Ca₄N₂S(001) slab in Cmcm, terminated by half a layer of CaS, with Ca beneath
functional: r2SCAN meta-GGA
surface LUMO depth below the bulk conduction band minimum: 1.16 eV
directionally averaged tensile surface stress: 0.0 N/m

Mg2Ge2As3P in C2, (30-1) surface, ending in Mg2Ge2As3P over Mg2Ge2As3P
functional: r2SCAN meta-GGA
surface LUMO depth below the bulk conduction band minimum: 0.56 eV
directionally averaged tensile surface stress: 0.6 N/m